We ran SOGGA on PdPt5CoAl2 in Fmm2, #42 (remark: another spin order may be lower) and found that its magnetic moment is 2.11 μB/formula unit.
We ran DFT-r2SCAN on Ac2CdTl in Fm-3m and found that its magnetic moment is 0.82 μB/formula unit.
When LiV6O7 in R-3, #148 is calculated with DFT-HSE06, the magnetic moment is 1.00 μB/formula unit.
We ran DFT-HSE06 on TlAuS2 in Cmcm and found that its magnetic moment is 0.00 μB/formula unit.